First-principles data

| Crystal | Space group | Theory | Formation energy [eV per atom] |
|---|---|---|---|
| LaIBr2 | Cmcm, #63 | r2SCAN+rVV10 | -2.11 |
| Mg2SeTe | P3m1 | PET-OMAD-S (machine-learned potential) | -1.00 |
| Li2SbAsS4 | Imma, #74 | DFT (r2SCAN) | -0.65 |
| CsTlInNbTe4 | I222, #23 | DFT (PBEsol) | -0.40 |